DFT results

At the r2SCAN with hybrid band edges level, the interface between a-Nd2Ti2O7 and 1L-WSe2 (remark: a learned potential made the glass; this method failed its lab check; 4f levels left out) shows an electron barrier height of 1.732 eV and a hole barrier height of 1.704 eV. At the r2SCAN+rVV10 with HSE06 band edges level, the WN(10-10)/SnF3(100) interface (remark: this method failed a lab check: a barrier's change between two metals on one substrate) shows an n-SBH of 0.90 eV and a p-SBH of 3.07 eV. At the r2SCAN+rVV10 with HSE06 band edges level, Im-3m Fe(100) on P4/nmm BiOCl(001) (remark: this method failed a lab check: a barrier's change between two metals on one substrate) shows an n-SBH of -0.414 eV and a p-SBH of 3.78 eV. At the r2SCAN with HSE06 band edges level, a Pd/CdZnTe2(110) stack (remark: this method failed a lab check: a barrier's change between two contacts on one III–V crystal; this method failed a lab check: a barrier's change between two nitrides or other such compounds on Si or Ge) shows an n-SBH of 0.69 eV and a p-SBH of 0.78 eV. At the r2SCAN+rVV10 with HSE06 band edges level, the Sc2C(01-11)/AgInO2(01-12) interface (remark: this method failed a lab check: a barrier's change between two metals on one substrate) shows an n-SBH of -0.49 eV and a p-SBH of 2.11 eV. At the r2SCAN with hybrid band edges level, the interface between a-Ta0.9Nb0.1O2.5 and 4H-SiC (remark: a learned potential made the glass; this method failed a lab check: barrier for electrons) shows an electron barrier height of 0.211 eV. According to r2SCAN+rVV10 with HSE06 band edges, the PtTe2(0001)/InGaP2(100) [zincblende (110)] interface (remark: this method failed a lab check: a barrier's change between two metals on one substrate) has an n-SBH of 1.09 eV and a p-SBH of 0.691 eV. According to r2SCAN+rVV10 with HSE06 band edges, CuPd(110) on SrF2(110) (fluorite structure) has an n-SBH of 4.42 eV. At the r2SCAN+rVV10 with HSE06 band edges level, the Sn(100)/Ti-terminated PbTiO3(100) (tetragonal perovskite type) interface shows an n-SBH of 0.83 eV. According to r2SCAN with HSE06 band edges, a Zr3Ga2/β-Ga2O3(001) stack (remark: this method failed its lab check) has an n-SBH of 0.02 eV and a p-SBH of 4.17 eV. According to r2SCAN+rVV10 with HSE06 band edges, the Ca2N–1L-SnO interface (remark: the sheet didn't stay whole; this method failed a lab check: a barrier's change between two contacts, against spectra) has an n-SBH of 1.612 eV and a p-SBH of 2.376 eV. According to r2SCAN+rVV10 with HSE06 band edges, the NbAu2(10-11)/In2O3(110) interface (remark: this method failed a lab check: a barrier's change between two metals on one substrate) has an n-SBH of -0.32 eV and a p-SBH of 2.92 eV.